DFT results

Formula	Symmetry	Method	Result
RbKC₂	Pnma	PET-MAD-S 1.6 (machine-learned potential)	conventional cell volume 408.5 Å³; number of formula units Z 4; volume per atom 25.53 Å³
RbNaO	P4/nmm	rev-vdW-DF2	conventional cell volume 108.2 Å³; number of atoms in the cell 6
SrCu₂Se₂	C2/c	PET-OMat-S (machine-learned potential)	conventional cell volume (20 atoms) 468.6 Å³; volume per atom 23.43 Å³
TiWV2Ge2	P4mm	PET-MAD-S 1.6 (machine-learned potential)	conventional cell volume 87.62 Å³; number of atoms in the cell 6
BeOsSn	I4mm	PBEsol	conventional cell volume 85.36 Å³; number of formula units Z 2
Ge₃Sn₃Se₂Te₄	C2/m	r2SCAN	conventional cell volume 684.7 Å³; number of atoms in the cell 24
Hf₂S₃Se	P2₁/m	rVV10	conventional cell volume 282.8 Å³; number of formula units Z 2; volume per atom 23.57 Å³
Rb₂MoBr₆	I4/mmm	r2SCAN+rVV10	conventional cell volume (Z = 2) 567.9 Å³
SnGe₃Se₃Te	Amm2	r2SCAN	conventional cell volume (16 atoms) 403.5 Å³
SrZnOTe	Cmc2₁	r2SCAN	conventional cell volume 379.8 Å³; number of formula units Z 4; volume per atom 23.74 Å³
Y₆In₂O	Fm3̄m	PBEsol	conventional cell volume (Z = 4) 873.3 Å³
SrNbNO₂	I4cm	HSE06	conventional cell volume (Z = 4) 266.8 Å³; volume per atom 13.34 Å³